Calculated properties

When ScNi3Ga2 in P63/mmc is calculated with r2SCAN, the resistivity rise at 300 K is 0.37 % per K, the resistivity at 77 K is 1.8 μΩ cm, the resistivity of 8nm wire along best of three axes at 300 K is 19 μΩ cm, the current weighted mean free path at 300 K is 11 nm, the Drude lifetime at 300 K is 20 fs and the electronic thermal conductivity by Wiedemann Franz at 300 K is 59 W/(m K).
When half-Heusler PdMgSb in No. 216 is calculated with PBEsol + SOC, the resistivity rise at 300 K is 0.35 % per K, the resistivity at 77 K is 1.9 μΩ cm, the resistivity of 8nm wire along best of three axes at 300 K is 23 μΩ cm, the current weighted mean free path at 300 K is 11 nm, the Drude lifetime at 300 K is 13 fs and the electronic thermal conductivity by Wiedemann Franz at 300 K is 68 W/(m K).
We ran r2SCAN on rhombohedral scandium gallium telluride (Sc₂Ga₂Te) in No. 166 and found that its resistivity rise at 300 K is 0.37 % per K, its resistivity at 77 K is 3.2 μΩ cm, its resistivity of 8nm wire along best of three axes at 300 K is 80 μΩ cm, its current weighted mean free path at 300 K is 21 nm, its Drude lifetime at 300 K is 36 fs and its electronic thermal conductivity by Wiedemann Franz at 300 K is 31 W/(m K).
We ran r2SCAN on tetragonal lanthanum osmium silicide (LaOsSi₃) in No. 107 and found that its resistivity rise at 300 K is 0.38 % per K, its resistivity at 77 K is 4.1 μΩ cm, its resistivity of 8nm wire along best of three axes at 300 K is 36 μΩ cm, its current weighted mean free path at 300 K is 6.3 nm, its Drude lifetime at 300 K is 9.1 fs and its electronic thermal conductivity by Wiedemann Franz at 300 K is 23 W/(m K).
We ran r2SCAN on tetragonal SrIrGa₆ intermetallic in No. 123 and found that its resistivity rise at 300 K is 0.35 % per K, its resistivity at 77 K is 4.3 μΩ cm, its resistivity of 8nm wire along best of three axes at 300 K is 31 μΩ cm, its current weighted mean free path at 300 K is 7.2 nm, its Drude lifetime at 300 K is 7.8 fs and its electronic thermal conductivity by Wiedemann Franz at 300 K is 32 W/(m K).
When CaF2-type Ga₂Pt is calculated with r2SCAN, the resistivity rise at 300 K is 0.35 % per K, the resistivity at 77 K is 2.2 μΩ cm, the resistivity of 8nm wire along best of three axes at 300 K is 21 μΩ cm, the current weighted mean free path at 300 K is 8.0 nm, the Drude lifetime at 300 K is 6.3 fs and the electronic thermal conductivity by Wiedemann Franz at 300 K is 67 W/(m K).
We ran PBEsol + SOC on hexagonal hafnium molybdenum phosphide (HfMoP) in No. 189 and found that its resistivity rise at 300 K is 0.39 % per K, its resistivity at 77 K is 6.1 μΩ cm, its resistivity of 8nm wire along best of three axes at 300 K is 43 μΩ cm, its current weighted mean free path at 300 K is 6.1 nm, its Drude lifetime at 300 K is 17 fs and its electronic thermal conductivity by Wiedemann Franz at 300 K is 15 W/(m K).
When rhombohedral CsGa₇ intermetallic in No. 166 is calculated with r2SCAN, the resistivity rise at 300 K is 0.35 % per K, the resistivity at 77 K is 20 μΩ cm, the resistivity of 8nm wire along best of three axes at 300 K is 110 μΩ cm, the current weighted mean free path at 300 K is 10 nm, the Drude lifetime at 300 K is 7.3 fs and the electronic thermal conductivity by Wiedemann Franz at 300 K is 7.3 W/(m K).
We ran r2SCAN on YNiAl4 in Cmcm and found that its resistivity rise at 300 K is 0.38 % per K, its resistivity at 77 K is 2.2 μΩ cm, its resistivity of 8nm wire along best of three axes at 300 K is 24 μΩ cm, its current weighted mean free path at 300 K is 9.8 nm, its Drude lifetime at 300 K is 14 fs and its electronic thermal conductivity by Wiedemann Franz at 300 K is 41 W/(m K).
We ran r2SCAN on SrCaNi2In4 in Amm2 and found that its resistivity rise at 300 K is 0.35 % per K, its resistivity at 77 K is 3.8 μΩ cm, its resistivity of 8nm wire along best of three axes at 300 K is 28 μΩ cm, its current weighted mean free path at 300 K is 9.5 nm, its Drude lifetime at 300 K is 14 fs and its electronic thermal conductivity by Wiedemann Franz at 300 K is 38 W/(m K).
We ran r2SCAN on C40 tantalum disilicide and found that its resistivity rise at 300 K is 0.40 % per K, its resistivity at 77 K is 3.3 μΩ cm, its resistivity of 8nm wire along best of three axes at 300 K is 33 μΩ cm, its current weighted mean free path at 300 K is 8.7 nm, its Drude lifetime at 300 K is 12 fs and its electronic thermal conductivity by Wiedemann Franz at 300 K is 25 W/(m K).
When hexagonal Ir (iridium) in No. 194 is calculated with r2SCAN, the resistivity rise at 300 K is 0.36 % per K, the resistivity at 77 K is 1.2 μΩ cm, the resistivity of 8nm wire along best of three axes at 300 K is 12 μΩ cm, the current weighted mean free path at 300 K is 6.0 nm, the Drude lifetime at 300 K is 7.8 fs and the electronic thermal conductivity by Wiedemann Franz at 300 K is 92 W/(m K).
We ran r2SCAN on Ti3SnC2 MAX phase in P63/mmc and found that its resistivity rise at 300 K is 0.45 % per K, its resistivity at 77 K is 1.3 μΩ cm, its resistivity of 8nm wire along best of three axes at 300 K is 29 μΩ cm, its current weighted mean free path at 300 K is 12 nm, its Drude lifetime at 300 K is 20 fs and its electronic thermal conductivity by Wiedemann Franz at 300 K is 47 W/(m K).
When MgCuSn in F-43m is calculated with PBEsol + SOC, the resistivity rise at 300 K is 0.36 % per K, the resistivity at 77 K is 0.93 μΩ cm, the resistivity of 8nm wire along best of three axes at 300 K is 18 μΩ cm, the current weighted mean free path at 300 K is 19 nm, the Drude lifetime at 300 K is 18 fs and the electronic thermal conductivity by Wiedemann Franz at 300 K is 130 W/(m K).
When tetragonal scandium titanium nitride (Sc₄TiN₅) in No. 139 is calculated with r2SCAN, the resistivity rise at 300 K is 0.44 % per K, the resistivity at 77 K is 2.5 μΩ cm, the resistivity of 8nm wire along best of three axes at 300 K is 52 μΩ cm, the current weighted mean free path at 300 K is 11 nm, the Drude lifetime at 300 K is 12 fs and the electronic thermal conductivity by Wiedemann Franz at 300 K is 24 W/(m K).
When ErZn12 in I4/mmm is calculated with r2SCAN, the resistivity rise at 300 K is 0.35 % per K, the resistivity at 77 K is 1.9 μΩ cm, the resistivity of 8nm wire along best of three axes at 300 K is 15 μΩ cm, the current weighted mean free path at 300 K is 16 nm, the Drude lifetime at 300 K is 14 fs and the electronic thermal conductivity by Wiedemann Franz at 300 K is 73 W/(m K).
We ran PBEsol + SOC on monoclinic ZrTe₃ (zirconium tritelluride) in No. 11 and found that its resistivity rise at 300 K is 0.35 % per K, its resistivity at 77 K is 7.6 μΩ cm, its resistivity of 8nm wire along best of three axes at 300 K is 22 μΩ cm, its current weighted mean free path at 300 K is 7.5 nm, its Drude lifetime at 300 K is 8.9 fs and its electronic thermal conductivity by Wiedemann Franz at 300 K is 18 W/(m K).
We ran r2SCAN on FeB-type titanium monosilicide in No. 62 and found that its resistivity rise at 300 K is 0.42 % per K, its resistivity at 77 K is 1.6 μΩ cm, its resistivity of 8nm wire along best of three axes at 300 K is 55 μΩ cm, its current weighted mean free path at 300 K is 16 nm, its Drude lifetime at 300 K is 39 fs and its electronic thermal conductivity by Wiedemann Franz at 300 K is 35 W/(m K).
We ran r2SCAN on monoclinic Sc₄Se₃S₂ in No. 12 and found that its resistivity rise at 300 K is 0.37 % per K, its resistivity at 77 K is 7.2 μΩ cm, its resistivity of 8nm wire along best of three axes at 300 K is 71 μΩ cm, its current weighted mean free path at 300 K is 4.6 nm, its Drude lifetime at 300 K is 9.4 fs and its electronic thermal conductivity by Wiedemann Franz at 300 K is 14 W/(m K).
When orthorhombic CaAg₂ intermetallic in No. 74 is calculated with r2SCAN, the resistivity rise at 300 K is 0.35 % per K, the resistivity at 77 K is 1.6 μΩ cm, the resistivity of 8nm wire along best of three axes at 300 K is 17 μΩ cm, the current weighted mean free path at 300 K is 20 nm, the Drude lifetime at 300 K is 23 fs and the electronic thermal conductivity by Wiedemann Franz at 300 K is 95 W/(m K).
When tetragonal lanthanum rhodium arsenide (LaRhAs) in No. 109 is calculated with r2SCAN, the resistivity rise at 300 K is 0.35 % per K, the resistivity at 77 K is 17 μΩ cm, the resistivity of 8nm wire along best of three axes at 300 K is 85 μΩ cm, the current weighted mean free path at 300 K is 2.9 nm, the Drude lifetime at 300 K is 6.4 fs and the electronic thermal conductivity by Wiedemann Franz at 300 K is 8.8 W/(m K).